Computed values

Crystal & Symmetry & System & Functional & Energy per atom referenced to the Imm2 atomic arrangement [meV/atom] \\
\hline
MgCd₂Zn₂O₅ & P1, no. 1 & Cm-ordered & PBEsol & 5.621 \\